First-principles data

| formula | symmetry | functional | maximum local moment m_max [μB] | net magnetization [T] | spin polarization ratio at the Fermi energy (absolute value) [%] | lowest energy among non-FM spin configurations, referenced to FM [meV per magnetic atom] |
|---|---|---|---|---|---|---|
| Ti3V2Si3 | P63/mcm | r²SCAN | 0.73 | 0.00 | 0.00 | -16 |